crystal & space group & functional & remark & result \\
\hline
rhombohedral I$_{6}$Mg$_{2}$Sn & No. 160 & r²SCAN+rVV10 & - & unit cell volume (hexagonal axes) 2959 Å³; number of formula units Z 9; volume per atom 36.53 Å³ \\
1T-NbS2 & P-3m1 & r²SCAN+D3(BJ) & - & unit cell volume (Z = 1) 57.51 Å³ \\
trigonal Fe$_{3}$GaRh$_{2}$ & No. 164 & r2SCAN meta-GGA & - & unit cell volume 77.58 Å³; number of formula units Z 1 \\
rhombohedral C$_{2}$HfVW & No. 160 & r2SCAN meta-GGA & - & unit cell volume (hexagonal axes, Z = 3) 180.1 Å³ \\
monoclinic NiO$_{5}$Zr$_{2}$ & No. 10 & r²SCAN+U & - & unit cell volume (Z = 1) 104.2 Å³; volume per atom 13.03 Å³ \\
Gd3In5O12 & P-3m1 & r2SCAN meta-GGA & - & unit cell volume (Z = 1) 287.0 Å³ \\
monoclinic BaO$_{6}$SrTi$_{2}$ & No. 6 & rigid-ion Morse (force field) & doubtful & unit cell volume (10 atoms) 124.5 Å³ \\
tetragonal LaNi$_{2}$P$_{2}$ & No. 139 & DFT (PBEsol) & - & unit cell volume 149.1 Å³; number of atoms in the cell 10; volume per atom 14.91 Å³ \\
Ca2RhLiN & P4/mmm & r²SCAN+D3(BJ)-ATM & - & unit cell volume (5 atoms) 95.64 Å³ \\
cubic Mn$_{4}$OsTa & No. 216 & r²SCAN+rVV10 & - & unit cell volume (Z = 4) 289.2 Å³ \\
2H delafossite AgAlO$_{2}$ & - & vdW-DF3-opt2 & - & unit cell volume (8 atoms) 89.46 Å³ \\
RbKTbNbO5 & P4/nmm & r2SCAN meta-GGA & - & unit cell volume 293.9 Å³; number of formula units Z 2 \\
orthorhombic MgNiO$_{9}$P$_{2}$Sn & No. 62 & r²SCAN+U & - & unit cell volume (56 atoms) 684.3 Å³; volume per atom 12.22 Å³ \\
monoclinic AgAl$_{3}$ & No. 15 & r2SCAN meta-GGA & - & unit cell volume (Z = 4) 261.8 Å³ \\
AuGaSTe & R3m & MACE-MPA-0 (machine-learned potential) & - & unit cell volume (hexagonal axes) 338.4 Å³; number of formula units Z 3; volume per atom 28.20 Å³ \\
monoclinic HfS$_{6}$Zr & No. 6 & r²SCAN+D3(BJ) & - & unit cell volume (8 atoms) 164.0 Å³ \\